[an estimate of Ce³⁺'s light (r2SCAN+U ΔSCF and a learned potential's force constants, scaled to measurement)] Be₂BaSi₂O₇ in Pmn2₁, orthorhombic: estimated energy of Ce³⁺'s 5d-4f emission = 4.26 eV